Computed values

With MACE-MPA-0+D3(BJ) (machine-learned potential), we obtain for Hf2 S6 Ti1 [C2/m, monoclinic] a conventional cell volume of 371.7 Å³ and a number of formula units Z of 2.
With LDA, we obtain for O3 Sb1 Sr1 [Pm-3m, cubic] a conventional cell volume (5 atoms) of 72.03 Å³.